DFT results

DFT-r2SCAN gives the Fe-Ni compound FeNi (No. 51) a log moment slope with log volume of 0.51 and a hydrostatic bulk modulus of 190 GPa.